When Sr2CdBi2 (Cmc21) (on the lattice of Sr2MgBi2) is calculated with DFT-PBEsol, the average nearest-neighbor distance ⟨d<sub>NN</sub>⟩ is 3.113 Å and the ⟨d⟩ from the Cd site to its 4 NNs is 2.997 Å.

When YFe<sub>2</sub>GaC (Cmcm) is calculated with DFT-r2SCAN, the modulus of elasticity in shear is 56.6 GPa, the Young's modulus (Y) is 148 GPa, the Poisson's ratio σ is 0.31, the density is 6.56 g/cm3, the hydrostatic bulk modulus is 126 GPa and the universal elastic anisotropy index is 1.5.

We ran r2SCAN+rVV10 on BaPdBi (P-6m2) and found that its bulk resistivity times mean free path along the axis where the product is largest is 42.1 ×10⁻¹⁶ Ω m².

When a Ga antisite on the S site in Ga<sub>2</sub>S<sub>3</sub> (Imm2) (Wyck. 4d, x/a = 0, y/b = 0.33, z/c = 0.24) is calculated with r2SCAN with HSE06 band edges (remark: further charges may be stable), the no. of unpaired electrons for defect charge +1 is 0.00, the no. of unpaired electrons for defect charge -1 is 0.00 and the no. of unpaired electrons for defect charge -2 is 1.